parkerite-type Ni3Bi2S2 | DFT-r2SCAN | optical reflectivity R at 450 nm 50 % | optical reflectivity R at 550 nm 50 % | optical reflectivity R at 633 nm 52 % | optical reflectivity R at 650 nm 53 %
Mg3Ru (Pmmn) | DFT-r2SCAN | optical reflectivity R at 450 nm 48 % | optical reflectivity R at 550 nm 56 % | optical reflectivity R at 633 nm 57 % | optical reflectivity R at 650 nm 57 %
SrCu3As2 (C2/m) | DFT-r2SCAN | optical reflectivity R at 450 nm 41 % | optical reflectivity R at 550 nm 44 % | optical reflectivity R at 633 nm 41 % | optical reflectivity R at 650 nm 41 %
Ba3Pd4In4 (I-43m) | DFT-r2SCAN | optical reflectivity R at 450 nm 46 % | optical reflectivity R at 550 nm 49 % | optical reflectivity R at 633 nm 46 % | optical reflectivity R at 650 nm 49 %
ScAl2 (Cmmm) | DFT-r2SCAN | optical reflectivity R at 450 nm 55 % | optical reflectivity R at 550 nm 56 % | optical reflectivity R at 633 nm 61 % | optical reflectivity R at 650 nm 61 %
Hf3MoZn2 (Cmmm) | DFT-r2SCAN | optical reflectivity R at 450 nm 53 % | optical reflectivity R at 550 nm 50 % | optical reflectivity R at 633 nm 48 % | optical reflectivity R at 650 nm 48 %
LaMgSb2 (P4/nmm) | r2SCAN+rVV10 | optical reflectivity R at 450 nm 46 % | optical reflectivity R at 550 nm 35 % | optical reflectivity R at 633 nm 34 % | optical reflectivity R at 650 nm 36 %
La5PtGe2 (Pbam) | DFT-r2SCAN | optical reflectivity R at 450 nm 45 % | optical reflectivity R at 550 nm 50 % | optical reflectivity R at 633 nm 53 % | optical reflectivity R at 650 nm 54 %
La4As2PS (P2/m) | r2SCAN+rVV10 | optical reflectivity R at 450 nm 29 % | optical reflectivity R at 550 nm 30 % | optical reflectivity R at 633 nm 31 % | optical reflectivity R at 650 nm 30 %
EuMg2H6 (P4/mmm) | DFT-r2SCAN | optical reflectivity R at 450 nm 11 % | optical reflectivity R at 550 nm 14 % | optical reflectivity R at 633 nm 14 % | optical reflectivity R at 650 nm 13 %
Rh3B2 (Fdd2) | DFT-r2SCAN | optical reflectivity R at 450 nm 47 % | optical reflectivity R at 550 nm 50 % | optical reflectivity R at 633 nm 55 % | optical reflectivity R at 650 nm 56 %
AuZnGa (F-43m) | DFT-r2SCAN | optical reflectivity R at 450 nm 50 % | optical reflectivity R at 550 nm 76 % | optical reflectivity R at 633 nm 84 % | optical reflectivity R at 650 nm 85 %